First-principles data

- orthorhombic F2La3NbO4Se2 (Pnma), oxygen vacancy, Wyckoff 4c, x = 0.28, y = 0.25, z = 0.4: r2SCAN with HSE06 band edges (remark: further charges may be stable; By its imaginary polar vibration the perfect crystal would distort at 0 K, and these numbers are for the undistorted form) zero-phonon line energy E_ZPL for capture of a hole by the defect with charge +1 1.47 eV, lattice reorganization energy λ (h⁺ capture, initial q = +1) 0.84 eV, average phonon energy ⟨ħω⟩ for hole trapping at a defect of charge +1 48 meV, lower limit of the Huang-Rhys parameter for hole capture at q = +1 17.5, classical barrier for nonradiative hole capture in charge state +1 0.12 eV, emission peak energy for radiative hole capture in charge state +1 0.63 eV
- triclinic In2SeTe3Zn (P1), tellurium vacancy, site 1a: 0.64 0.14 0.26: r2SCAN+rVV10 with HSE06 band edges zero-phonon line energy E_ZPL for capture of a hole by the defect with charge -2 1.30 eV, lattice reorganization energy λ (h⁺ capture, initial q = -2) 0.20 eV, average phonon energy ⟨ħω⟩ for hole trapping at a defect of charge -2 17 meV, classical barrier for nonradiative hole capture in charge state -2 1.51 eV, emission peak energy for radiative hole capture in charge state -2 1.10 eV, 300 K emission peak width (FWHM) for capture of a VBM hole by the -2 charge state 0.24 eV
- feldspar-type Ga2O8Si2Sr, gallium on the strontium site: r2SCAN with HSE06 band edges zero-phonon line energy E_ZPL for capture of a hole by the defect with charge -1 3.09 eV, lattice reorganization energy λ (h⁺ capture, initial q = -1) 1.74 eV, average phonon energy ⟨ħω⟩ for hole trapping at a defect of charge -1 41 meV, classical barrier for nonradiative hole capture in charge state -1 0.26 eV, emission peak energy for radiative hole capture in charge state -1 1.35 eV, 300 K emission peak width (FWHM) for capture of a VBM hole by the -1 charge state 0.77 eV
- bytízite (Cu3SbSe3), cobalt substitutional on copper, Wyckoff 4c, x = 0.21, y = 0.25, z = 0.05: r2SCAN with HSE06 band edges zero-phonon line energy E_ZPL for capture of a hole by the defect with charge -1 1.05 eV, lattice reorganization energy λ (h⁺ capture, initial q = -1) 0.24 eV, average phonon energy ⟨ħω⟩ for hole trapping at a defect of charge -1 20 meV, lower limit of the Huang-Rhys parameter for hole capture at q = -1 11.8, classical barrier for nonradiative hole capture in charge state -1 0.70 eV, emission peak energy for radiative hole capture in charge state -1 0.81 eV
- triclinic Al17N3O21 (P1), nitrogen on the oxygen site, site 1a: 0.15 0.9 0.17: r2SCAN with HSE06 band edges (remark: further charges may be stable) ZPL (e⁻ capture at q = 0) 4.21 eV, reorganization energy for electron capture by the q = 0 defect 1.37 eV, ⟨ħω⟩ (e⁻ capture, initial q = 0) 78 meV, lower limit on the Huang–Rhys factor for electron capture by a center of charge 0 17.5, configuration-coordinate crossing-point barrier for electron capture by the 0 charge state 1.47 eV, PL band maximum ħω_max for radiative capture of a CBM electron in charge state 0 2.84 eV
- Lu2Mo3O12 (Pbcn), Nb on Mo's site, site 8d at 0.14 0.39 0.38: r2SCAN with HSE06 band edges ZPL (e⁻ capture at q = 0) 3.46 eV, reorganization energy for electron capture by the q = 0 defect 1.03 eV, ⟨ħω⟩ (e⁻ capture, initial q = 0) 62 meV, lower limit on the Huang–Rhys factor for electron capture by a center of charge 0 16.7, configuration-coordinate crossing-point barrier for electron capture by the 0 charge state 1.42 eV, PL band maximum ħω_max for radiative capture of a CBM electron in charge state 0 2.42 eV
- β-magnesium pyrovanadate, hydrogen at an interstitial site: r2SCAN with HSE06 band edges (remark: further charges may be stable) zero-phonon line energy E_ZPL for capture of a hole by the defect with charge 0 2.88 eV, lattice reorganization energy λ (h⁺ capture, initial q = 0) 1.09 eV, average phonon energy ⟨ħω⟩ for hole trapping at a defect of charge 0 83 meV, lower limit of the Huang-Rhys parameter for hole capture at q = 0 13.2, classical barrier for nonradiative hole capture in charge state 0 0.73 eV, emission peak energy for radiative hole capture in charge state 0 1.79 eV
- rhombohedral zinc palladium fluoride (ZnPdF6) (R-3), palladium on the zinc site: r2SCAN with HSE06 band edges (remark: further charges may be stable) ZPL (e⁻ capture at q = +1) 2.02 eV, reorganization energy for electron capture by the q = +1 defect 0.51 eV, ⟨ħω⟩ (e⁻ capture, initial q = +1) 54 meV, lower limit on the Huang–Rhys factor for electron capture by a center of charge +1 9.5, configuration-coordinate crossing-point barrier for electron capture by the +1 charge state 1.12 eV, PL band maximum ħω_max for radiative capture of a CBM electron in charge state +1 1.51 eV
- Rb2TbScTe4 (P2/m), Fe on Sc's site: r2SCAN+rVV10 with HSE06 band edges ZPL (e⁻ capture at q = 0) 1.00 eV, reorganization energy for electron capture by the q = 0 defect 0.23 eV, ⟨ħω⟩ (e⁻ capture, initial q = 0) 16 meV, lower limit on the Huang–Rhys factor for electron capture by a center of charge 0 14.7, configuration-coordinate crossing-point barrier for electron capture by the 0 charge state 0.64 eV, PL band maximum ħω_max for radiative capture of a CBM electron in charge state 0 0.77 eV
- tetragonal FNa5Nd4O16Si4 (I-4), oxygen vacancy, 8g (0.05, 0.18, 0.22): r2SCAN with HSE06 band edges (remark: further charges may be stable) zero-phonon line energy E_ZPL for capture of a hole by the defect with charge 0 3.18 eV, lattice reorganization energy λ (h⁺ capture, initial q = 0) 1.37 eV, average phonon energy ⟨ħω⟩ for hole trapping at a defect of charge 0 65 meV, lower limit of the Huang-Rhys parameter for hole capture at q = 0 21.1, classical barrier for nonradiative hole capture in charge state 0 0.59 eV, emission peak energy for radiative hole capture in charge state 0 1.80 eV
- orthorhombic LuMoNa2O8P (Ibca), zirconium substitutional on lutetium: r2SCAN with HSE06 band edges (remark: further charges may be stable) zero-phonon line energy E_ZPL for capture of a hole by the defect with charge 0 3.84 eV, lattice reorganization energy λ (h⁺ capture, initial q = 0) 1.45 eV, average phonon energy ⟨ħω⟩ for hole trapping at a defect of charge 0 76 meV, lower limit of the Huang-Rhys parameter for hole capture at q = 0 19.2, classical barrier for nonradiative hole capture in charge state 0 0.99 eV, emission peak energy for radiative hole capture in charge state 0 2.39 eV
- rhombohedral Li8PbO6 (octalithium plumbate) (R-3), lead on the lithium site, Wyckoff 6c, x = 0, y = 0, z = 0.35: r2SCAN with HSE06 band edges (remark: further charges may be stable) ZPL (e⁻ capture at q = +2) 2.05 eV, reorganization energy for electron capture by the q = +2 defect 0.99 eV, ⟨ħω⟩ (e⁻ capture, initial q = +2) 60 meV, lower limit on the Huang–Rhys factor for electron capture by a center of charge +2 16.4, configuration-coordinate crossing-point barrier for electron capture by the +2 charge state 0.29 eV, PL band maximum ħω_max for radiative capture of a CBM electron in charge state +2 1.07 eV
- triclinic Cd2B2O5 (cadmium pyroborate) (P-1), nitrogen substitutional on oxygen, crystallographic site 2i, (x, y, z) = (0.48, 0.15, 0.7): r2SCAN with HSE06 band edges zero-phonon line energy E_ZPL for capture of a hole by the defect with charge -1 2.33 eV, lattice reorganization energy λ (h⁺ capture, initial q = -1) 0.98 eV, average phonon energy ⟨ħω⟩ for hole trapping at a defect of charge -1 81 meV, classical barrier for nonradiative hole capture in charge state -1 0.46 eV, emission peak energy for radiative hole capture in charge state -1 1.35 eV, 300 K emission peak width (FWHM) for capture of a VBM hole by the -1 charge state 0.69 eV
- tetragonal magnesium cadmium selenide (MgCdSe2) (P-4m2), selenium on the cadmium site: r2SCAN+rVV10 with HSE06 band edges ZPL (e⁻ capture at q = +1) 1.76 eV, reorganization energy for electron capture by the q = +1 defect 0.64 eV, ⟨ħω⟩ (e⁻ capture, initial q = +1) 22 meV, lower limit on the Huang–Rhys factor for electron capture by a center of charge +1 28.6, configuration-coordinate crossing-point barrier for electron capture by the +1 charge state 0.49 eV, PL band maximum ħω_max for radiative capture of a CBM electron in charge state +1 1.12 eV
- monoclinic scandium gallium nitride (ScGa7N8) (Cm), scandium vacancy: r2SCAN with HSE06 band edges zero-phonon line energy E_ZPL for capture of a hole by the defect with charge -1 1.85 eV, lattice reorganization energy λ (h⁺ capture, initial q = -1) 0.34 eV, average phonon energy ⟨ħω⟩ for hole trapping at a defect of charge -1 52 meV, lower limit of the Huang-Rhys parameter for hole capture at q = -1 6.6, classical barrier for nonradiative hole capture in charge state -1 1.64 eV, emission peak energy for radiative hole capture in charge state -1 1.50 eV
- monoclinic O9Te2V2 (P21/c), tellurium self-interstitial: r2SCAN with HSE06 band edges zero-phonon line energy E_ZPL for capture of a hole by the defect with charge +3 1.88 eV, lattice reorganization energy λ (h⁺ capture, initial q = +3) 0.57 eV, average phonon energy ⟨ħω⟩ for hole trapping at a defect of charge +3 76 meV, lower limit of the Huang-Rhys parameter for hole capture at q = +3 7.5, emission peak energy for radiative hole capture in charge state +3 1.30 eV
- In3AlSb4 (P-43m), O on Sb's site: r2SCAN+rVV10 with HSE06 band edges zero-phonon line energy E_ZPL for capture of a hole by the defect with charge 0 0.43 eV, lattice reorganization energy λ (h⁺ capture, initial q = 0) 0.15 eV, average phonon energy ⟨ħω⟩ for hole trapping at a defect of charge 0 16 meV, lower limit of the Huang-Rhys parameter for hole capture at q = 0 9.6, classical barrier for nonradiative hole capture in charge state 0 0.13 eV, emission peak energy for radiative hole capture in charge state 0 0.28 eV
- rhombohedral potassium erbium scandium oxide (K4Er3ScO8) (R-3m), fluorine substitutional on oxygen, Wyckoff site 18h, x = 0.16, y = 0.84, z = 0.56: r2SCAN with HSE06 band edges (remark: further charges may be stable) zero-phonon line energy E_ZPL for capture of a hole by the defect with charge 0 4.76 eV, lattice reorganization energy λ (h⁺ capture, initial q = 0) 1.23 eV, average phonon energy ⟨ħω⟩ for hole trapping at a defect of charge 0 55 meV, lower limit of the Huang-Rhys parameter for hole capture at q = 0 22.5, classical barrier for nonradiative hole capture in charge state 0 2.54 eV, emission peak energy for radiative hole capture in charge state 0 3.53 eV
- chalcopyrite copper gallium disulfide, cobalt substitutional on copper: r2SCAN with HSE06 band edges ZPL (e⁻ capture at q = +1) 1.10 eV, reorganization energy for electron capture by the q = +1 defect 0.22 eV, ⟨ħω⟩ (e⁻ capture, initial q = +1) 25 meV, lower limit on the Huang–Rhys factor for electron capture by a center of charge +1 8.8, configuration-coordinate crossing-point barrier for electron capture by the +1 charge state 0.89 eV, PL band maximum ħω_max for radiative capture of a CBM electron in charge state +1 0.88 eV
- orthorhombic HfO2 (hafnia) (Pca21), manganese at an interstitial site: HSE ZPL (e⁻ capture at q = +3) 3.55 eV
- orthorhombic V2O5 (vanadium(V) oxide) (Pnma), vanadium self-interstitial: r2SCAN+rVV10 with HSE06 band edges (remark: further charges may be stable) ZPL (e⁻ capture at q = +5) 1.80 eV, reorganization energy for electron capture by the q = +5 defect 0.42 eV, PL band maximum ħω_max for radiative capture of a CBM electron in charge state +5 1.38 eV, photoluminescence linewidth at room temperature for recombination of a conduction-band electron with the defect in charge state +5 0.38 eV
- alpha-calcium pentafluoroaluminate, calcium self-interstitial: r2SCAN with HSE06 band edges (remark: further charges may be stable) zero-phonon line energy E_ZPL for capture of a hole by the defect with charge +1 7.84 eV, lattice reorganization energy λ (h⁺ capture, initial q = +1) 1.85 eV, average phonon energy ⟨ħω⟩ for hole trapping at a defect of charge +1 45 meV, lower limit of the Huang-Rhys parameter for hole capture at q = +1 41.0, classical barrier for nonradiative hole capture in charge state +1 4.86 eV, emission peak energy for radiative hole capture in charge state +1 6.00 eV
- beta-gallium(III) oxide, tantalum substitutional on gallium, crystallographic site 4i, (x, y, z) = (0.34, 0, 0.19): DD-RSH-CAM (remark: further charges may be stable) zero-phonon line energy E_ZPL for capture of a hole by the defect with charge +1 4.69 eV, lattice reorganization energy λ (h⁺ capture, initial q = +1) 1.16 eV, average phonon energy ⟨ħω⟩ for hole trapping at a defect of charge +1 77 meV, lower limit of the Huang-Rhys parameter for hole capture at q = +1 15.0, classical barrier for nonradiative hole capture in charge state +1 2.70 eV, emission peak energy for radiative hole capture in charge state +1 3.53 eV
- monoclinic strontium metaniobate, nitrogen substitutional on oxygen, atomic position 4e: 0.45, 0.64, 0.71: r2SCAN with HSE06 band edges ZPL (e⁻ capture at q = 0) 2.62 eV
- monoclinic AgZnPO4 (silver zinc phosphate) (P21/c), manganese substitutional on zinc: r2SCAN with HSE06 band edges (remark: further charges may be stable) ZPL (e⁻ capture at q = +1) 2.64 eV, reorganization energy for electron capture by the q = +1 defect 1.04 eV, ⟨ħω⟩ (e⁻ capture, initial q = +1) 82 meV, PL band maximum ħω_max for radiative capture of a CBM electron in charge state +1 1.60 eV, photoluminescence linewidth at room temperature for recombination of a conduction-band electron with the defect in charge state +1 0.72 eV
- spinel magnesium orthogermanate, antimony substitutional on germanium: r2SCAN with HSE06 band edges zero-phonon line energy E_ZPL for capture of a hole by the defect with charge 0 3.75 eV
- HoTaO4 (C2/c), N on O's site, site 8f at 0.24 0.47 0.21: r2SCAN with HSE06 band edges ZPL (e⁻ capture at q = 0) 3.84 eV, reorganization energy for electron capture by the q = 0 defect 1.22 eV, ⟨ħω⟩ (e⁻ capture, initial q = 0) 52 meV, lower limit on the Huang–Rhys factor for electron capture by a center of charge 0 23.6, PL band maximum ħω_max for radiative capture of a CBM electron in charge state 0 2.62 eV
- monoclinic C6H7NO2S (benzenesulfonamide) (Pc), hydrogen vacancy, site 2a: 0.93 0.14 0.53: r2SCAN+rVV10 with HSE06 band edges zero-phonon line energy E_ZPL for capture of a hole by the defect with charge -1 3.59 eV, lattice reorganization energy λ (h⁺ capture, initial q = -1) 0.83 eV, average phonon energy ⟨ħω⟩ for hole trapping at a defect of charge -1 100 meV, classical barrier for nonradiative hole capture in charge state -1 2.30 eV, emission peak energy for radiative hole capture in charge state -1 2.76 eV, 300 K emission peak width (FWHM) for capture of a VBM hole by the -1 charge state 0.69 eV
- orthorhombic barium magnesium telluride (BaMgTe2) (Pnma), nitrogen substitutional on tellurium, Wyckoff 4c, x = 0.13, y = 0.25, z = 0.75: r2SCAN+rVV10 with HSE06 band edges ZPL (e⁻ capture at q = 0) 1.53 eV, reorganization energy for electron capture by the q = 0 defect 0.54 eV, ⟨ħω⟩ (e⁻ capture, initial q = 0) 25 meV, lower limit on the Huang–Rhys factor for electron capture by a center of charge 0 22.0, configuration-coordinate crossing-point barrier for electron capture by the 0 charge state 0.45 eV, PL band maximum ħω_max for radiative capture of a CBM electron in charge state 0 0.99 eV
- Cd4BeS5 (I-4), S on Cd's site: r2SCAN with HSE06 band edges (remark: further charges may be stable) ZPL (e⁻ capture at q = +1) 1.89 eV, reorganization energy for electron capture by the q = +1 defect 0.57 eV, ⟨ħω⟩ (e⁻ capture, initial q = +1) 25 meV, lower limit on the Huang–Rhys factor for electron capture by a center of charge +1 22.5, configuration-coordinate crossing-point barrier for electron capture by the +1 charge state 0.76 eV, PL band maximum ħω_max for radiative capture of a CBM electron in charge state +1 1.32 eV
- alpha-SrSiO3 (C2/c), F on O's site, site 8f at 0.22 0.41 0.38: r2SCAN with HSE06 band edges zero-phonon line energy E_ZPL for capture of a hole by the defect with charge -1 4.54 eV, lattice reorganization energy λ (h⁺ capture, initial q = -1) 2.00 eV, average phonon energy ⟨ħω⟩ for hole trapping at a defect of charge -1 61 meV, lower limit of the Huang-Rhys parameter for hole capture at q = -1 33.0, classical barrier for nonradiative hole capture in charge state -1 0.81 eV, emission peak energy for radiative hole capture in charge state -1 2.54 eV
- Ca3ZrSi2O9 (P21/c), Ho on Ca's site, site 4e at 0.12 0.17 0.09: r2SCAN with HSE06 band edges (remark: further charges may be stable) zero-phonon line energy E_ZPL for capture of a hole by the defect with charge 0 4.90 eV, lattice reorganization energy λ (h⁺ capture, initial q = 0) 1.19 eV, average phonon energy ⟨ħω⟩ for hole trapping at a defect of charge 0 71 meV, lower limit of the Huang-Rhys parameter for hole capture at q = 0 16.7, classical barrier for nonradiative hole capture in charge state 0 2.90 eV, emission peak energy for radiative hole capture in charge state 0 3.71 eV